film of cubic LiH(100) on trigonal SrGeTeO₆(112̄0)
functional: r²SCAN+rVV10 with HSE06 band edges
valence offset (film less substrate): 3.40 eV
conduction offset (film less substrate): 2.12 eV

film of cubic ZnGa₂O₄(111) on orthorhombic BiTaO₄(010)
functional: r²SCAN+rVV10 with HSE06 band edges
valence offset (film less substrate): -0.263 eV
conduction offset (film less substrate): -0.0576 eV

film of rhombohedral Ca₂AsI(0001) on tetragonal Ba₂ZrS₄(101)
functional: r²SCAN+rVV10 with HSE06 band edges
valence offset (film less substrate): 1.29 eV
conduction offset (film less substrate): 2.03 eV

film of tetragonal CdGeAs₂(101) on cubic Cu₂O(110)
functional: r²SCAN+rVV10 with HSE06 band edges
valence offset (film less substrate): 0.335 eV
conduction offset (film less substrate): -1.16 eV

film of hexagonal MoTe₂(0001) on cubic MgO(100)
functional: r²SCAN+rVV10 with HSE06 band edges
valence offset (film less substrate): 1.22 eV
conduction offset (film less substrate): -4.26 eV

film of cubic GaAs(110) on cubic TlCl(110), coincidence cell 2
functional: r²SCAN+rVV10 with HSE06 band edges
valence offset (film less substrate): 2.06 eV
conduction offset (film less substrate): 1.10 eV

film of tetragonal Na₄OI₂(001) on tetragonal AgInTe₂(001)
functional: r²SCAN+rVV10 with HSE06 band edges
valence offset (film less substrate): 0.156 eV
conduction offset (film less substrate): 3.08 eV

film of monoclinic YNbO₄(010) on cubic Si(110), coincidence cell 2
functional: r²SCAN+rVV10 with HSE06 band edges
valence offset (film less substrate): -4.11 eV
conduction offset (film less substrate): -0.0455 eV